Ge2Y (Cmmm, #65), (010) surface, outermost layer Ge, subsurface Y, Ge and Ge; r2SCAN; tensile surface stress averaged over directions: 2.0 N/m
GeN2Sr2 (Cmce, #64), (100) surface, outermost layer GeN2Sr2, subsurface GeN2Sr2; r2SCAN; tensile surface stress averaged over directions: 1.1 N/m